Simulation summary

Task: estimate the r2SCAN result for Ti₂AuGa (P4/mmm, #123).
Answer: net magnetic moment 0.00 μB/atom

Q: What does r2SCAN give for ZrCo₄Ge₂ (P4₂/mnm, #136)?
A: The bulk modulus is 172 GPa.

Task: estimate the r2SCAN with HSE06 band edges result for N at the Sb position in Hf₂Pd₂AlSb (I4̄2d, #122) (growth conditions giving the lowest defect formation energy) (remark: further charges may be stable).
Answer: formation energy with Fermi level in mid gap 5.71 eV

Q: What does r2SCAN+rVV10 give for melt-quenched amorphous Si₄₈N₄₀H₁₂ (2.403 g/cm3) (remark: a learned potential made the glass)?
A: The Young's modulus is 145.724 GPa, the mean bond length is 1.880 Å, the formation energy is -0.652 eV/atom and the pressure is -2.876 GPa.

Task: estimate the PBEsol result for KGeP (P3m1, #156).
Answer: hole mass (harmonic mean over directions) 0.325 m_e, shear modulus (Hill average) 23.46 GPa, Young's modulus (Hill average) 58.48 GPa, elastic constant C11 88.09 GPa and elastic constant C12 20.91 GPa

Q: What does HSE06 give for ordered Bi₂Se₀.₅S₂.₅ (C2/m, #12)?
A: The calculated least direct gap is 1.03 eV and the calculated band gap with spin-orbit coupling is 0.43 eV.

Task: estimate the r2SCAN+rVV10 result for CdAlGeAs3 (Cc).
Answer: volume 24.2 Å³/atom

Task: estimate the r2SCAN+rVV10 result for BaYAuTe₂Se (Cmcm, #63) (remark: has imaginary modes; without LO-TO splitting).
Answer: highest zone-center phonon frequency 172 cm-1

Task: estimate the r2SCAN result for Sr₂P₂TeO₉ (P1̄, #2) (calculated at 300 K).
Answer: cubic forces at classical thermal displacements percent of harmonic 13, four phonon percent of heat carrying phonons scattering 16 and tunnelling percent of conductivity 25

Task: estimate the r2SCAN result for NiPd2Ag2Al2 (I4/mmm).
Answer: volume 14.4 Å³/atom

Q: What does r2SCAN give for SrGe₂F₁₁ (Ima2, #46)?
A: The electrons per atom (filled shells, Ge 4s) is 0.5, the band centre from the valence band top (filled shells, Ge 4s) is -6.56 eV, the electrons per atom (filled shells, Ge 4p) is 0.7, the band centre from the valence band top (filled shells, Ge 4p) is -3.69 eV, the electrons per atom (filled shells, F 2p) is 5.5 and the band centre from the valence band top (filled shells, F 2p) is -1.83 eV.

Task: estimate the r2SCAN result for Y₂PdCu₃ (Fmmm, #69).
Answer: mean Bader basin volume (Y) 15.6 Å³, mean Bader basin volume (Pd) 24.6 Å³ and mean Bader basin volume (Cu) 18.8 Å³

Task: estimate the r2SCAN result for Ta₂WZrC₄ (Cmmm, #65).
Answer: formation energy -0.64 eV/atom

Task: estimate the r2SCAN with HSE06 band edges result for N at the O position in ZnO (P6₃mc, #186) (2b site (1/3, 2/3, 0.96), under the growth conditions most favorable for the defect) (remark: further charges may be stable).
Answer: formation energy with Fermi level at valence band top (charge 0) 2.35 eV and formation energy with Fermi level at valence band top (charge -1) 4.00 eV

Task: estimate the r2SCAN+rVV10 result for Fm-3m TbAs(100) on R-3c AlF3(11-20).
Answer: shortest distance across 2.20 Å and interface dipole -2.18 eV

Q: What does r2SCAN give for CaIr₄Ge₆ (I4̄2m, #121)?
A: The absorption of a small sphere in water (400 to 700 nm) is 7.4 μm²/μm³ and the absorption of a small sphere in water (700 to 1350 nm) is 5.2 μm²/μm³.

Q: What does HSE06 give for TlAgPu₂Br₈ (P2/m, #10)?
A: The calculated least direct gap is 2.86 eV.

Q: What does r2SCANh, of the electrons alone, at long wavelengths give for ordered ZnI₁.₅Br₁.₅ (C2, #5)?
A: The birefringence is 0.587 and the refractive index is 1.957.

Task: estimate the r2SCAN result for LaPdAl3 (I4mm).
Answer: states at the Fermi level per eV per atom of its element (La 5d) 0.86, states at the Fermi level per eV per atom of its element (La 4f) 0.077, states at the Fermi level per eV per atom of its element (Pd 4d) 0.17 and states at the Fermi level per eV per atom of its element (Al 3p) 0.34

Task: estimate the r2SCAN result for Ba₂CuZnO₂Se₂ (P3m1, #156).
Answer: shear modulus 22.7 GPa, Young's modulus 59.9 GPa, Poisson ratio 0.32, density 5.45 g/cm³, hydrostatic bulk modulus 54.7 GPa and universal anisotropy index 0.08

Task: estimate the r2SCAN result for Sc₂MgAu₃ (P4/mmm, #123).
Answer: states at Fermi level with spin-orbit coupling 0.57 per eV per atom

Q: What does r2SCAN give for La₂MgCu₃Ge₄ (P4̄m2, #115)?
A: The field gradient Vzz (La) is 6.47 ×10²¹ V/m², the field gradient's asymmetry (La) is 0.05, the quadrupole coupling size (La) is 32.2 MHz, the highest NQR line (La) is 6.90 MHz, the field gradient Vzz (Mg) is -0.63 ×10²¹ V/m² and the field gradient's asymmetry (Mg) is 0.00.

Task: estimate the r2SCAN+rVV10 result for VTe₃ (Cmcm, #63).
Answer: log moment slope with log volume 3.15 and hydrostatic bulk modulus 31.0 GPa

Task: estimate the r2SCAN+rVV10 result for the cubic ScSb(100)/cubic AlP(110) interface.
Answer: shortest distance across 2.55 Å and interface dipole -0.36 eV